First-principles data

We ran optB86b-vdW on Po3Se4S2 (P1) (remark: doubtful: it includes the strain energy of another functional's geometry) and found that its energy of mixing from PoSe2 and PoS2 in the C2/m structure is 8.821 meV/atom.